| crystal | symmetry | theory | ratio of the second-greatest to the greatest of the three principal plasma energies | share of sunlight that a flat surface absorbs [%] | plasmonic quality −ε1/ε2 at 1064 nm | reflectance at 1064 nm [%] | contrast of the reflectance between polarisations at 1064 nm [points] |
|---|---|---|---|---|---|---|---|
| MnP-type PtGe | Pnma | DFT-r2SCAN | 0.88 | 45 | 0.07 | 55 | 18 |